Computed values

non-SCC DFTB (tight binding) predicts that α-cristobalite SiO2 in P41212 has a volume of the conventional unit cell of 162.2 Å³ and a number of formula units Z of 4.
mBEEF gives zinc hexafluorozirconate in R-3 a volume of the conventional unit cell (hexagonal axes) of 391.0 Å³, a number of formula units Z of 3 and a volume per atom of 16.29 Å³.
r2SCAN+rVV10 gives Ag2HgSiSe4 in I-42m a volume of the conventional unit cell of 406.6 Å³ and a number of formula units Z of 2.
DFT-r2SCAN predicts that CaSn2P2 in R-3m has a volume of the conventional unit cell (hexagonal axes) of 369.6 Å³ and a number of formula units Z of 3.